DFT results

Q: What does r2SCAN with independent particles and HSE06's gap, where absorption reaches 1 per μm give for Ga2GeTe in I-42d, no. 122 (gap: HSE06, wavelength: 589, thickness: 500)?
A: The photon energy at which the absorption coefficient reaches 1 μm⁻¹ is 1.38 eV.

Task: estimate the r2SCAN with independent particles and HSE06's gap, where absorption reaches 1 per μm result for TaLi8O6 in P-1, no. 2 (remark: by direct transitions alone, 0.27 eV above the indirect gap).
Answer: photon energy at which the absorption coefficient reaches 1 μm⁻¹ 1.99 eV